Computed values

V3NbC2N2 (space group Pmm2) by DFT-LDA → calculated E_gap 0.00 eV
CuMnI4 (space group I-4) by HSE06 hybrid DFT → calculated single-spin-channel band gap 4.09 eV
NiAuBe (space group P4mm) by r²SCAN+rVV10 → net spin moment 0.00 μB/atom
Fm-3m Al(111) on P-3m1 CaCd2P2(0001) by r²SCAN+rVV10 (remark: this method failed a lab check: work of separation) → work of interfacial separation 0.957 J/m^2
AgAu3ZnGa (space group P21/m) by r2SCAN meta-GGA → mean interband ε″ (800–2500 nm) 56
Ca2PtAg (space group P21/m) by r2SCAN meta-GGA → mean atomic volume 24.4 Å^3/atom
Ca₄PuS₅ (space group I4/mmm) by r2SCAN meta-GGA → maximum spin moment within an atomic sphere 5.11 μ_B
ZrMoSe₄ (space group Cm) by r²SCAN-L → density of states within about 0.2 eV of the Fermi energy 0.566 states/eV per atom
SrBr2 (space group Pnma), at 300 K by r²SCAN+rVV10 → 50% quantile of the κ_L-weighted phonon frequency distribution 30 cm^-1, 90% quantile of the κ_L-weighted phonon frequency distribution 92 cm^-1
NaCdPO4 (space group Pnma), at 600 K by r2SCAN meta-GGA → percentage ratio of third-order to harmonic forces under classical thermal sampling 20, percentage share of four-phonon interactions in the scattering of heat-conducting phonons 16, percentage of κ_lat carried by phonon coherences 30
Zr₃NiIrCuAl₃ (space group P6̄) by r2SCAN meta-GGA → calculated E_gap 0.00 eV
Ti3O2 (space group R-3c), (10-11) surface, ending in Ti over O, Ti and O by r2SCAN meta-GGA → E_surf 1.89 J/m^2
Zr₂CO (space group C2/c) by r2SCAN meta-GGA → single-crystal elastic constant C46 -7.2 GPa
YNiBi₂ (space group P4/nmm) by r2SCAN meta-GGA → principal EFG component V_zz at the Y site -2.82 ×10²¹ V/m², asymmetry parameter of the electric field gradient at Y 0.00, principal EFG component V_zz at the Ni site 0.83 ×10²¹ V/m², asymmetry parameter of the electric field gradient at Ni 0.00, magnitude of the Ni quadrupole coupling constant 3.24 MHz, highest Ni NQR frequency 1.62 MHz
CH₄O₇P₂Pu (space group P1̄) by r²SCAN+rVV10 → single-crystal elastic constant C45 7.1 GPa, single-crystal elastic constant C46 -4.1 GPa, single-crystal elastic constant C56 -4.7 GPa
Mo2TiTe6 (space group R-3), on the lattice of Hf2TiTe6 by r²SCAN+rVV10 → net spin moment 0.47 μB/atom
AgLiWO4 (space group I-4) by PET-OMat-S (machine-learned potential) → Hill shear modulus 10.74 GPa, Young's modulus (Voigt–Reuss–Hill average) 29.19 GPa, C11 42.40 GPa, C12 24.10 GPa, C13 33.99 GPa, C33 55.14 GPa
TiSiC₂ (space group R3m) by HISS (remark: doubtful) → electron effective mass 0.81 mₑ
CsB₃Se₅ (space group P2₁2₁2₁) by r²SCAN+rVV10 → density 3.93 g cm⁻³, formation energy ΔE_cp relative to the most competing phases 32 meV atom⁻¹, cohesion energy 4.15 eV/atom
Ba₃ZnNb₂O₉ (space group P3̄m1) by r2SCAN meta-GGA → 298 K rms displacement ⟨u_c²⟩^(1/2) of oxygen atoms 0.086 Å, u_rms of O perpendicular to c at 298 K 0.086 Å
amorphous Ge₃₈Se₃₄S₂₈ by r²SCAN+rVV10 (remark: a learned potential made the glass) → density 3.774 g cm⁻³, elastic modulus (E) 21.802 GPa, average number of nearest neighbors per atom 2.713, mean bond distance 2.333 Å, formation energy -0.222 eV/atom
Ti2AuN (space group P63/mmc) by r2SCAN meta-GGA → Ti 3d contribution to N(E_F) in states per eV per Ti atom 0.55, Au 5d contribution to N(E_F) in states per eV per Au atom 0.13, N 2p contribution to N(E_F) in states per eV per N atom 0.038
Hf2TeSe3 (space group P-3m1) by r²SCAN + SOC → band gap E_g including spin-orbit coupling (r2SCAN) 0.00 eV
ZrIrPtZn (space group I-4m2), (100) surface, 8.2 Å film by r2SCAN meta-GGA → mean NN distance 2.700 Å, film thickness t from the outermost nuclear positions 6.750 Å, minimum atomic pair distance r_min 2.640 Å